Sr4PdBi8 (Pmm2) by r²SCAN+rVV10 → Vzz(Pd) -2.24 ×10²¹ V/m², Pd quadrupolar asymmetry parameter ηQ 0.11, magnitude of the Pd quadrupole coupling constant 35.7 MHz, max. NQR freq. (Pd) 10.7 MHz
Ca-Ag-Sn compound Ca3Ag2Sn4 (No. 12) by r²SCAN → Vzz(Ag) 0.75 ×10²¹ V/m², Ag quadrupolar asymmetry parameter ηQ 0.31
CaCu3S3 (R-3) by r²SCAN → Vzz(Ca) -0.52 ×10²¹ V/m², Ca quadrupolar asymmetry parameter ηQ 0.00, magnitude of the Ca quadrupole coupling constant 0.512 MHz, max. NQR freq. (Ca) 0.110 MHz, Vzz(Cu) 1.33 ×10²¹ V/m², Cu quadrupolar asymmetry parameter ηQ 0.36
TlGaZrCl6 (thallium gallium zirconium chloride) (No. 163) by r²SCAN+rVV10 → Vzz(Zr) 0.36 ×10²¹ V/m², Zr quadrupolar asymmetry parameter ηQ 0.00, magnitude of the Zr quadrupole coupling constant 1.51 MHz, max. NQR freq. (Zr) 0.454 MHz, Vzz(Cl) 4.88 ×10²¹ V/m², Cl quadrupolar asymmetry parameter ηQ 0.95
FrTaTeO6 (No. 149) by r²SCAN → Vzz(Te) -0.36 ×10²¹ V/m², Te quadrupolar asymmetry parameter ηQ 0.00, Vzz(O) 9.39 ×10²¹ V/m², O quadrupolar asymmetry parameter ηQ 0.14, magnitude of the O quadrupole coupling constant 5.81 MHz, max. NQR freq. (O) 1.74 MHz
C18H14FNO3S (No. 2) by r²SCAN+rVV10 → Vzz(N) -10.1 ×10²¹ V/m², N quadrupolar asymmetry parameter ηQ 0.34, magnitude of the N quadrupole coupling constant 4.99 MHz, max. NQR freq. (N) 4.17 MHz, Vzz(S) 3.50 ×10²¹ V/m², S quadrupolar asymmetry parameter ηQ 0.42
La2CuGeN (No. 11) by r²SCAN → Vzz(Cu) 10.7 ×10²¹ V/m², Cu quadrupolar asymmetry parameter ηQ 0.51, magnitude of the Cu quadrupole coupling constant 56.9 MHz, max. NQR freq. (Cu) 29.6 MHz, Vzz(Ge) -4.72 ×10²¹ V/m², Ge quadrupolar asymmetry parameter ηQ 0.84
Hf-Mn-Rh compound Hf3MnRh2 (No. 123) by r²SCAN → Vzz(Mn) 1.75 ×10²¹ V/m², Mn quadrupolar asymmetry parameter ηQ 0.00, magnitude of the Mn quadrupole coupling constant 14.0 MHz, max. NQR freq. (Mn) 4.19 MHz, Vzz(Rh) -3.74 ×10²¹ V/m², Rh quadrupolar asymmetry parameter ηQ 0.00
La5GaAl2 (I4/mcm) by r²SCAN → Vzz(Al) -1.27 ×10²¹ V/m², magnitude of the Al quadrupole coupling constant 4.52 MHz, max. NQR freq. (Al) 1.33 MHz
Ag2HP3O9 (No. 2) by r²SCAN → Vzz(H) 1.73 ×10²¹ V/m², H quadrupolar asymmetry parameter ηQ 0.22, magnitude of the H quadrupole coupling constant 0.120 MHz, max. NQR freq. (H) 0.096 MHz
La6As2Se3S (No. 12) by r²SCAN+rVV10 → Vzz(As) 0.82 ×10²¹ V/m², As quadrupolar asymmetry parameter ηQ 0.60, magnitude of the As quadrupole coupling constant 6.20 MHz, max. NQR freq. (As) 3.28 MHz, Vzz(S) -0.67 ×10²¹ V/m², S quadrupolar asymmetry parameter ηQ 0.32
Ca7Al3N2 (Cmmm) by r²SCAN → Vzz(N) 0.80 ×10²¹ V/m², N quadrupolar asymmetry parameter ηQ 0.67, magnitude of the N quadrupole coupling constant 0.395 MHz, max. NQR freq. (N) 0.363 MHz
NaCm(SO4)2 (No. 2) by r²SCAN → Vzz(Na) 0.83 ×10²¹ V/m², Na quadrupolar asymmetry parameter ηQ 0.48, magnitude of the Na quadrupole coupling constant 2.08 MHz, max. NQR freq. (Na) 1.08 MHz
K3ScCl6 (potassium scandium chloride) (No. 148) by r²SCAN+rVV10 → Vzz(K) -0.59 ×10²¹ V/m², K quadrupolar asymmetry parameter ηQ 0.73, magnitude of the K quadrupole coupling constant 0.859 MHz, max. NQR freq. (K) 0.466 MHz
Pd4Pt4Sb (palladium platinum antimonide) (No. 139) by r²SCAN → Vzz(Pd) -3.37 ×10²¹ V/m², magnitude of the Pd quadrupole coupling constant 53.7 MHz, max. NQR freq. (Pd) 15.9 MHz, Vzz(Sb) 2.54 ×10²¹ V/m², Sb quadrupolar asymmetry parameter ηQ 0.00
Mg4Ir2SnSi (magnesium iridium tin silicide) (No. 187) by r²SCAN → Vzz(Sn) 34.2 ×10²¹ V/m², Sn quadrupolar asymmetry parameter ηQ 0.00, Vzz(Si) 5.72 ×10²¹ V/m², Si quadrupolar asymmetry parameter ηQ 0.00
La-Ni-Al compound La5Ni2Al3 (No. 63) by r²SCAN → Vzz(Ni) 7.79 ×10²¹ V/m², Ni quadrupolar asymmetry parameter ηQ 0.11, magnitude of the Ni quadrupole coupling constant 30.5 MHz, max. NQR freq. (Ni) 15.3 MHz
C4H12N2O9SU (C2/m) by r²SCAN+rVV10 → Vzz(U) 101 ×10²¹ V/m², U quadrupolar asymmetry parameter ηQ 0.10, Vzz(S) -3.64 ×10²¹ V/m², S quadrupolar asymmetry parameter ηQ 0.06, magnitude of the S quadrupole coupling constant 6.11 MHz, max. NQR freq. (S) 3.06 MHz
Ba-Pd-Al compound BaPd6Al12 (No. 166) by r²SCAN → Vzz(Ba) 4.31 ×10²¹ V/m², Ba quadrupolar asymmetry parameter ηQ 0.00, magnitude of the Ba quadrupole coupling constant 24.6 MHz, max. NQR freq. (Ba) 12.3 MHz, Vzz(Pd) -1.84 ×10²¹ V/m², Pd quadrupolar asymmetry parameter ηQ 0.96
Li3SbSe4 (I-42m) by r²SCAN+rVV10 → Vzz(Sb) 0.44 ×10²¹ V/m², Sb quadrupolar asymmetry parameter ηQ 0.00, magnitude of the Sb quadrupole coupling constant 5.73 MHz, max. NQR freq. (Sb) 1.72 MHz, Vzz(Se) 47.9 ×10²¹ V/m², Se quadrupolar asymmetry parameter ηQ 0.07
YTa6C3S6 (No. 12) by r²SCAN → Vzz(Y) -8.08 ×10²¹ V/m², Y quadrupolar asymmetry parameter ηQ 0.01
CsCu3Zn2V2O10Cl (C2) by r²SCAN+U → Vzz(Cl) -4.57 ×10²¹ V/m², Cl quadrupolar asymmetry parameter ηQ 0.14, magnitude of the Cl quadrupole coupling constant 9.04 MHz, max. NQR freq. (Cl) 4.53 MHz
La4Bi2SbAs (No. 10) by r²SCAN+rVV10 → Vzz(Sb) -0.75 ×10²¹ V/m², Sb quadrupolar asymmetry parameter ηQ 0.46, magnitude of the Sb quadrupole coupling constant 9.82 MHz, max. NQR freq. (Sb) 2.84 MHz, Vzz(As) -0.62 ×10²¹ V/m², As quadrupolar asymmetry parameter ηQ 0.52
Sr-Rh-Ir compound Sr2Rh2Ir (No. 71) by r²SCAN → Vzz(Sr) -6.88 ×10²¹ V/m², Sr quadrupolar asymmetry parameter ηQ 0.27, magnitude of the Sr quadrupole coupling constant 50.8 MHz, max. NQR freq. (Sr) 8.41 MHz, Vzz(Rh) -4.34 ×10²¹ V/m²